Task: estimate the r2SCAN meta-GGA result for alpha-PbO2.
Answer: total spin moment per formula unit 0.00 μB

Task: estimate the optB86b-vdW result for MoTa2S6 (space group #8).
Answer: total spin moment 0.00 μB/formula unit

Task: estimate the r2SCAN meta-GGA result for LiO2 (space group #14).
Answer: total magnetic moment 1.00 μB per formula unit

Q: What does r2SCAN meta-GGA give for Fe4MnSi3 (space group #63)?
A: The net magnetisation is 0.00 μB per formula unit.